Calculated properties

Crystal  Symmetry  Method  Result
InV2C  P63/mmc  PBE  unit-cell volume 107.5 Å³; number of formula units Z 2
Ru5Mo  P-62m  PBEsol  volume of the conventional unit cell (6 atoms) 81.81 Å³; volume per atom 13.63 Å³
Sn2VS5Se  P3m1  rev-vdW-DF2  unit cell volume 195.3 Å³; number of atoms in the cell 9
ZnPd7Mn13  Imm2  r2SCAN  unit cell volume 617.0 Å³; number of atoms in the cell 42
Fe9Mg3O16  P1  r²SCAN+U  unit-cell volume 298.2 Å³; number of atoms in the cell 28; volume per atom 10.65 Å³
AuCs2O2Br  Cmcm  r²SCAN+rVV10  cell volume (Z = 4) 614.2 Å³; volume per atom 25.59 Å³
Co2NiAl  P4/mmm  HSE06  conventional cell volume (Z = 1) 46.85 Å³
Sr-åkermanite (distrontium magnesium disilicate)  -  PBEsol  volume of the conventional unit cell 330.7 Å³; number of formula units Z 2; volume per atom 13.78 Å³